DFT results

crystalline HfMoC2 on amorphous Al2O3 with 4.5 O/nm² between them
functional: r2SCAN with HSE06 band edges
remark: a learned potential made the glass; doubtful
hole barrier: 4.19 eV

a-Lu₀.₉Ti₀.₁O₁.₅₅/GaN interface
functional: r2SCAN with hybrid band edges
remark: a learned potential made the glass
hole barrier: 1.10 eV

Cr₃Ta deposited on a-ZrO₂
functional: r2SCAN with HSE06 band edges
remark: a learned potential made the glass; doubtful
hole barrier: 3.873 eV

crystalline NbTiC2 on amorphous HfO2 with 7 O/nm² between them
functional: r2SCAN with HSE06 band edges
remark: a learned potential made the glass; doubtful
hole barrier: 3.891 eV

RhSc deposited on a-ZrO₂
functional: r2SCAN with HSE06 band edges
remark: a learned potential made the glass; doubtful
hole barrier: 4.195 eV

largely disordered CaIr deposited on a-HfO₂
functional: r2SCAN with HSE06 band edges
remark: a learned potential made the glass; doubtful
hole barrier: 4.526 eV

crystalline W₃Mo deposited on a-ZrO₂, interfacial oxygen 4.5 nm⁻²
functional: r2SCAN with HSE06 band edges
remark: a learned potential made the glass; doubtful
hole barrier: 3.756 eV

crystalline Ni3Al on amorphous ZrO2 with 7 O/nm² between them
functional: r2SCAN with HSE06 band edges
remark: a learned potential made the glass; doubtful
hole barrier: 2.919 eV

Mn₃W deposited on a-SiO₂
functional: r2SCAN with HSE06 band edges
remark: a learned potential made the glass; doubtful
hole barrier: 5.242 eV

Ga₃W deposited on a-SiO₂
functional: r2SCAN with HSE06 band edges
remark: a learned potential made the glass; doubtful
hole barrier: 4.93 eV

crystalline AlW deposited on a-HfO₂, interfacial oxygen 4.5 nm⁻²
functional: r2SCAN with HSE06 band edges
remark: a learned potential made the glass; doubtful
hole barrier: 4.024 eV

a-Al₂Ti₂O₇/4H-SiC interface
functional: r2SCAN with hybrid band edges
remark: a learned potential made the glass
hole barrier: 2.448 eV

crystalline Ta3WC4 on amorphous Al2O3 with 4.5 O/nm² between them
functional: r2SCAN with HSE06 band edges
remark: a learned potential made the glass; doubtful
hole barrier: 2.626 eV

Pt3Sb on amorphous SiO2
functional: r2SCAN with HSE06 band edges
remark: a learned potential made the glass; doubtful
hole barrier: 4.48 eV

crystalline Al deposited on a-ZrO₂, interfacial oxygen 2 nm⁻²
functional: r2SCAN with HSE06 band edges
remark: a learned potential made the glass; doubtful
hole barrier: 4.26 eV

amorphous Mg0.6La0.4O1.2 on GaN
functional: r2SCAN with hybrid band edges
remark: a learned potential made the glass
hole barrier: 0.96 eV